Simulation summary

intermetallic Ba₃Zn₄Al₄ (space group I-43m, #217) by r2SCAN → single-crystal elastic constant C11 97.4 GPa, single-crystal elastic constant C12 15.2 GPa, single-crystal elastic constant C44 21.1 GPa
Mo9Pd2Pt (space group C2/m) by PBEsol → ρ_calc 11.58 g/cc, energy above the convex hull of competing phases 81 meV/atom, Fermi-level density of states 0.65 per eV per atom
potassium silver scandium bromide (KAgScBr₆) (space group C2, #5) by r2SCAN+rVV10 → b-axis electron effective mass 2.5 m_e, electron mass 2° off the c-axis 12 m_e
intermetallic Zr₂CoNi (space group P-1, #2) by r2SCAN → ωp 2.36 eV, √⟨v_F²⟩ 2.21 ×10⁵ m/s, ρ0λ product 21.5 ×10⁻¹⁶ Ω m², minimum plasma frequency 2.23 eV, largest intraband plasma frequency 2.58 eV, ρ × λ (best axis) 18.1 ×10⁻¹⁶ Ω m²
Ag2MnFe2(PO4)3 (space group C2/c) by r2SCAN+U → bulk modulus B0 129 GPa
Sn3Ge4C3 (space group Cm) by MACE-MPA-0 (machine-learned potential) → formation enthalpy 0.49 eV/atom
intermetallic Zr₂CuPdAl₂ (space group C2/m, #12) by r2SCAN (remark: doubtful: two programs disagree under PBEsol) → DOS near EF (about ±0.2 eV) 0.541 states/eV per atom, largest local spin magnetic moment μ_spin 0.709 μB
Im-3m Mo(110) on C2/c Bi₂Se₃O₁₀(100) by r2SCAN+rVV10 → shortest nearest-neighbor distance across the interface 2.00 angstrom, interface dipole Δ -1.02 eV
cobalt nitride (Co₂N) (space group Pbcn, #60) by HSE06 → DOS near EF (about ±0.4 eV) 0.464 states/eV per atom
rhombohedral WS₂, negative charge carriers (e⁻) by HSE06 + SOC → S (600 K, doping 1e+18 cm⁻³) -647 uV/K, S (600 K, doping 1e+19 cm⁻³) -450 uV/K, S (600 K, doping 1e+20 cm⁻³) -265 uV/K, S (600 K, doping 1e+21 cm⁻³) -117 uV/K
Hg2Br3F (space group C2/m) by r2SCAN+rVV10 → single-crystal elastic constant C11 21.3 GPa, single-crystal elastic constant C12 10.1 GPa, single-crystal elastic constant C13 8.7 GPa, single-crystal elastic constant C22 18.2 GPa, single-crystal elastic constant C23 9.4 GPa, single-crystal elastic constant C33 20.8 GPa
brannerite-type ZnV₂O₆ (space group C2/m, #12) by r2SCAN → single-crystal elastic constant C46 -9.3 GPa
Lu2ScO2 (space group I4/mmm) by r2SCAN → DOS near EF (about ±0.2 eV) 0.711 states/eV per atom, Hill-averaged shear modulus GH 31.82 GPa, VRH Young's modulus 80.97 GPa, elastic tensor component C11 125.3 GPa, elastic tensor component C12 51.58 GPa, elastic tensor component C13 25.27 GPa
NiGaTeO₆ (space group P-31c, #163) by r2SCAN+U → electric field gradient Vzz at Ni 4.89 ×10²¹ V/m², asymmetry parameter of the electric field gradient at Ni 0.21, modulus of the nickel nuclear quadrupole coupling e²Qq/h 19.2 MHz, highest pure quadrupole resonance frequency of nickel 9.65 MHz, electric field gradient Vzz at Ga -3.58 ×10²¹ V/m², asymmetry parameter of the electric field gradient at Ga 0.87
interface of Ga₀.₁₂₅In₀.₈₇₅Sb with Al₀.₁₂₅In₀.₈₇₅Sb, (110) orientation, at the in-plane lattice constant of InSb by HSE06 + SOC (remark: a layer has next to no gap) → conduction-band offset (Al0.125In0.875Sb minus Ga0.125In0.875Sb) 0.200 eV, valence-band offset (Ga0.125In0.875Sb minus Al0.125In0.875Sb) 0.065 eV, calculated energy gap of Ga0.125In0.875Sb -0.050 eV, calculated energy gap of Al0.125In0.875Sb 0.216 eV
TiMo₃S₆Se₂ (space group Pm, #6), neutral Mo monovacancy (V_Mo) (site 3 of 3), relative to the pure elements, supercell of 24 atoms by PET-OMAD-S (machine-learned potential) (remark: doubtful: it includes the strain energy of another functional's geometry) → E_f 5.98 eV